{"compound": "CrY6Sb2", "space_group": "P-62m, No. 189", "method": "r²SCAN+rVV10", "Y 4d orbital occupancy per atom": 2.1, "E_F-referenced center of mass of the occupied Y 4d partial DOS [eV]": -1.56, "Cr 3d orbital occupancy per atom": 4.9, "E_F-referenced center of mass of the occupied Cr 3d partial DOS [eV]": -1.83, "Sb 5s orbital occupancy per atom": 1.5, "E_F-referenced center of mass of the occupied Sb 5s partial DOS [eV]": -9.84}
{"compound": "orthorhombic acetic acid (C2H4O2)", "method": "r²SCAN+rVV10", "C 2p orbital occupancy per atom": 2.5, "centroid of the occupied C 2p PDOS (E_VBM = 0) [eV]": -4.15, "H 1s orbital occupancy per atom": 0.6, "centroid of the occupied H 1s PDOS (E_VBM = 0) [eV]": -4.42, "O 2p orbital occupancy per atom": 4.6, "centroid of the occupied O 2p PDOS (E_VBM = 0) [eV]": -3.15}
{"compound": "Sn2AgTe4", "space_group": "R-3m, No. 166", "method": "r²SCAN+rVV10", "Ag 4d orbital occupancy per atom": 9.8, "E_F-referenced center of mass of the occupied Ag 4d partial DOS [eV]": -4.41, "Sn 5s orbital occupancy per atom": 1.6, "E_F-referenced center of mass of the occupied Sn 5s partial DOS [eV]": -7.09, "Sn 5p orbital occupancy per atom": 2.2, "Te 5s orbital occupancy per atom": 1.8}
{"compound": "Pd3LiFr2F12", "space_group": "R-3m, No. 166", "method": "r2SCAN", "Pd 4d orbital occupancy per atom": 7.9, "centroid of the occupied Pd 4d PDOS (E_VBM = 0) [eV]": -3.24, "F 2p orbital occupancy per atom": 5.6, "centroid of the occupied F 2p PDOS (E_VBM = 0) [eV]": -4.13}
{"compound": "Ni8TiSc3", "space_group": "R3m, No. 160", "method": "r2SCAN", "Sc 3d orbital occupancy per atom": 2.0, "E_F-referenced center of mass of the occupied Sc 3d partial DOS [eV]": -2.42, "Ti 3d orbital occupancy per atom": 2.9, "E_F-referenced center of mass of the occupied Ti 3d partial DOS [eV]": -2.09, "Ni 3d orbital occupancy per atom": 8.8, "E_F-referenced center of mass of the occupied Ni 3d partial DOS [eV]": -2.22}
{"compound": "SnAlAu4Cu2", "space_group": "R-3m, No. 166", "method": "r2SCAN", "Sn 5s orbital occupancy per atom": 1.7, "E_F-referenced center of mass of the occupied Sn 5s partial DOS [eV]": -7.65, "Sn 5p orbital occupancy per atom": 3.1, "E_F-referenced center of mass of the occupied Sn 5p partial DOS [eV]": -4.15}
{"compound": "AlInO3", "space_group": "P6_3/mmc, No. 194", "method": "r2SCAN", "In 5s orbital occupancy per atom": 0.5, "centroid of the occupied In 5s PDOS (E_VBM = 0) [eV]": -4.96, "In 5p orbital occupancy per atom": 0.7, "centroid of the occupied In 5p PDOS (E_VBM = 0) [eV]": -3.28, "Al 3p orbital occupancy per atom": 0.7, "centroid of the occupied Al 3p PDOS (E_VBM = 0) [eV]": -3.91}
{"compound": "AuPt2Ru", "space_group": "R-3m, No. 166", "method": "r2SCAN", "Ru 4d orbital occupancy per atom": 7.1, "E_F-referenced center of mass of the occupied Ru 4d partial DOS [eV]": -2.94, "Pt 5d orbital occupancy per atom": 8.9, "E_F-referenced center of mass of the occupied Pt 5d partial DOS [eV]": -3.61, "Au 5d orbital occupancy per atom": 9.7, "E_F-referenced center of mass of the occupied Au 5d partial DOS [eV]": -4.42}
{"compound": "Zn2CuNi6", "space_group": "C2/m, No. 12", "method": "r2SCAN", "Ni 3d orbital occupancy per atom": 8.9, "E_F-referenced center of mass of the occupied Ni 3d partial DOS [eV]": -1.83, "Cu 3d orbital occupancy per atom": 9.8, "E_F-referenced center of mass of the occupied Cu 3d partial DOS [eV]": -3.06, "Zn 3d orbital occupancy per atom": 10, "E_F-referenced center of mass of the occupied Zn 3d partial DOS [eV]": -7.35}
{"compound": "AgPdBaGe2", "space_group": "I-4m2, No. 119", "method": "r2SCAN", "Ge 4s orbital occupancy per atom": 1.6, "E_F-referenced center of mass of the occupied Ge 4s partial DOS [eV]": -8.40, "Ge 4p orbital occupancy per atom": 3.2, "E_F-referenced center of mass of the occupied Ge 4p partial DOS [eV]": -2.55}
{"compound": "Ag7Pd3", "space_group": "C2/m, No. 12", "method": "r2SCAN", "Pd 4d orbital occupancy per atom": 9.6, "E_F-referenced center of mass of the occupied Pd 4d partial DOS [eV]": -2.03, "Ag 4d orbital occupancy per atom": 9.9, "E_F-referenced center of mass of the occupied Ag 4d partial DOS [eV]": -4.49}
{"compound": "Sc2Mn5B4", "space_group": "Fmmm", "method": "r2SCAN", "Sc 3d orbital occupancy per atom": 1.7, "E_F-referenced center of mass of the occupied Sc 3d partial DOS [eV]": -2.27, "Mn 3d orbital occupancy per atom": 5.8, "E_F-referenced center of mass of the occupied Mn 3d partial DOS [eV]": -2.24, "B 2p orbital occupancy per atom": 2.7, "E_F-referenced center of mass of the occupied B 2p partial DOS [eV]": -3.28}
{"compound": "cubic dysprosium dihydride", "method": "r2SCAN", "Dy 5d orbital occupancy per atom": 2.1, "E_F-referenced center of mass of the occupied Dy 5d partial DOS [eV]": -3.20, "H 1s orbital occupancy per atom": 1.2, "E_F-referenced center of mass of the occupied H 1s partial DOS [eV]": -5.06}
{"compound": "SrAuSe2O6", "space_group": "C2/c, No. 15", "method": "r2SCAN", "Au 5d orbital occupancy per atom": 9.2, "centroid of the occupied Au 5d PDOS (E_VBM = 0) [eV]": -3.58, "Se 4p orbital occupancy per atom": 2.1, "centroid of the occupied Se 4p PDOS (E_VBM = 0) [eV]": -5.98, "O 2p orbital occupancy per atom": 4.9, "centroid of the occupied O 2p PDOS (E_VBM = 0) [eV]": -3.91}
{"compound": "Fe4WTa", "space_group": "F-43m, No. 216", "method": "r2SCAN", "Ta 5d orbital occupancy per atom": 4.1, "E_F-referenced center of mass of the occupied Ta 5d partial DOS [eV]": -2.59, "W 5d orbital occupancy per atom": 5.1, "E_F-referenced center of mass of the occupied W 5d partial DOS [eV]": -2.41, "Fe 3d orbital occupancy per atom": 6.7, "E_F-referenced center of mass of the occupied Fe 3d partial DOS [eV]": -2.76}
{"compound": "C2H12FN6O3P", "space_group": "Cm", "method": "r²SCAN+rVV10", "C 2p orbital occupancy per atom": 1.8, "centroid of the occupied C 2p PDOS (E_VBM = 0) [eV]": -6.12, "H 1s orbital occupancy per atom": 0.5, "centroid of the occupied H 1s PDOS (E_VBM = 0) [eV]": -7.41, "P 3p orbital occupancy per atom": 1.1, "centroid of the occupied P 3p PDOS (E_VBM = 0) [eV]": -4.84}
{"compound": "Gd3InS6", "space_group": "Pnnm", "method": "r2SCAN", "S 3p orbital occupancy per atom": 4.7, "centroid of the occupied S 3p PDOS (E_VBM = 0) [eV]": -2.18}
{"compound": "In4Sr9", "space_group": "I4/m, No. 87", "method": "r2SCAN", "In 5s orbital occupancy per atom": 1.7, "E_F-referenced center of mass of the occupied In 5s partial DOS [eV]": -4.99, "In 5p orbital occupancy per atom": 3.5, "E_F-referenced center of mass of the occupied In 5p partial DOS [eV]": -0.79}
{"compound": "C12H12ErNaO12", "space_group": "C222_1, No. 20", "method": "r²SCAN+rVV10", "Er 5d orbital occupancy per atom": 1.2, "centroid of the occupied Er 5d PDOS (E_VBM = 0) [eV]": -4.24, "H 1s orbital occupancy per atom": 0.5, "centroid of the occupied H 1s PDOS (E_VBM = 0) [eV]": -5.91, "C 2p orbital occupancy per atom": 2.4, "centroid of the occupied C 2p PDOS (E_VBM = 0) [eV]": -4.97}
{"compound": "Zr5AlSn3", "space_group": "P63/mcm", "method": "r2SCAN", "Sn 5p orbital occupancy per atom": 2.9, "E_F-referenced center of mass of the occupied Sn 5p partial DOS [eV]": -2.55}
{"compound": "Rh3RuLa2Ge4", "space_group": "P-4m2, No. 115", "method": "r2SCAN", "Rh 4d orbital occupancy per atom": 8.3, "E_F-referenced center of mass of the occupied Rh 4d partial DOS [eV]": -3.04, "Ge 4s orbital occupancy per atom": 1.3, "E_F-referenced center of mass of the occupied Ge 4s partial DOS [eV]": -9.36, "Ge 4p orbital occupancy per atom": 2.7, "E_F-referenced center of mass of the occupied Ge 4p partial DOS [eV]": -3.56}
{"compound": "ScZrAs2", "space_group": "I41/amd", "method": "r2SCAN", "Sc 3d orbital occupancy per atom": 1.9, "E_F-referenced center of mass of the occupied Sc 3d partial DOS [eV]": -3.08, "Zr 4d orbital occupancy per atom": 3.0, "As 4s orbital occupancy per atom": 1.5, "E_F-referenced center of mass of the occupied As 4s partial DOS [eV]": -11.61, "As 4p orbital occupancy per atom": 3.9}
{"compound": "CuRhSrAs2", "space_group": "I-4m2, No. 119", "method": "r2SCAN", "As 4p orbital occupancy per atom": 4.0, "E_F-referenced center of mass of the occupied As 4p partial DOS [eV]": -3.77}
{"compound": "Ba2AcPaAs4", "space_group": "P2/m", "method": "r²SCAN+rVV10", "Pa 5f orbital occupancy per atom": 1.6, "centroid of the occupied Pa 5f PDOS (E_VBM = 0) [eV]": -0.98, "As 4s orbital occupancy per atom": 1.6, "centroid of the occupied As 4s PDOS (E_VBM = 0) [eV]": -9.47, "As 4p orbital occupancy per atom": 4.1, "centroid of the occupied As 4p PDOS (E_VBM = 0) [eV]": -1.53}
{"compound": "Ti6Si2B", "space_group": "P-62m", "method": "r2SCAN", "Ti 3d orbital occupancy per atom": 2.9, "E_F-referenced center of mass of the occupied Ti 3d partial DOS [eV]": -1.33, "Si 3p orbital occupancy per atom": 3.2, "E_F-referenced center of mass of the occupied Si 3p partial DOS [eV]": -2.79, "B 2p orbital occupancy per atom": 2.8, "E_F-referenced center of mass of the occupied B 2p partial DOS [eV]": -2.25}
{"compound": "CeLa2Cs2O6", "space_group": "C2/m, No. 12", "method": "r2SCAN", "Ce 5d orbital occupancy per atom": 1.4, "centroid of the occupied Ce 5d PDOS (E_VBM = 0) [eV]": -1.66, "Ce 4f orbital occupancy per atom": 0.9, "centroid of the occupied Ce 4f PDOS (E_VBM = 0) [eV]": -0.50, "O 2p orbital occupancy per atom": 4.8, "centroid of the occupied O 2p PDOS (E_VBM = 0) [eV]": -0.94}
{"compound": "Cu2FeO2(BO3)", "space_group": "P21/c", "method": "r²SCAN+U", "O 2p orbital occupancy per atom": 5.1, "centroid of the occupied O 2p PDOS (E_VBM = 0) [eV]": -3.71}
{"compound": "YMg2Cu4", "space_group": "I4/mmm", "method": "r2SCAN", "Y 4d orbital occupancy per atom": 2.5, "E_F-referenced center of mass of the occupied Y 4d partial DOS [eV]": -2.31, "Cu 3d orbital occupancy per atom": 9.8, "E_F-referenced center of mass of the occupied Cu 3d partial DOS [eV]": -3.11}
{"compound": "ZnCr3S6O24", "space_group": "R3, No. 146", "method": "r²SCAN+U", "Zn 3d orbital occupancy per atom": 10, "E_F-referenced center of mass of the occupied Zn 3d partial DOS [eV]": -3.83, "Cr 3d orbital occupancy per atom": 4.0, "E_F-referenced center of mass of the occupied Cr 3d partial DOS [eV]": -2.71, "S 3p orbital occupancy per atom": 1.2, "E_F-referenced center of mass of the occupied S 3p partial DOS [eV]": -6.75}
{"compound": "Zn2Rb2Cs4O5", "space_group": "C2/m, No. 12", "method": "r2SCAN", "Cs 5p orbital occupancy per atom": 5.9, "centroid of the occupied Cs 5p PDOS (E_VBM = 0) [eV]": -8.52, "Rb 4p orbital occupancy per atom": 6.0, "centroid of the occupied Rb 4p PDOS (E_VBM = 0) [eV]": -10.76, "Zn 3d orbital occupancy per atom": 9.9, "centroid of the occupied Zn 3d PDOS (E_VBM = 0) [eV]": -5.10}
{"compound": "C12H17ClN4O", "space_group": "P-1", "method": "r²SCAN+rVV10", "C 2p orbital occupancy per atom": 2.7, "centroid of the occupied C 2p PDOS (E_VBM = 0) [eV]": -5.04, "H 1s orbital occupancy per atom": 0.7, "centroid of the occupied H 1s PDOS (E_VBM = 0) [eV]": -5.16, "O 2p orbital occupancy per atom": 4.6, "centroid of the occupied O 2p PDOS (E_VBM = 0) [eV]": -3.28}
{"compound": "Zr7Te", "space_group": "Fm-3m, No. 225", "method": "r2SCAN", "Zr 4d orbital occupancy per atom": 3.2, "E_F-referenced center of mass of the occupied Zr 4d partial DOS [eV]": -1.44, "Te 5s orbital occupancy per atom": 1.6, "E_F-referenced center of mass of the occupied Te 5s partial DOS [eV]": -12.92, "Te 5p orbital occupancy per atom": 4.2, "E_F-referenced center of mass of the occupied Te 5p partial DOS [eV]": -5.02}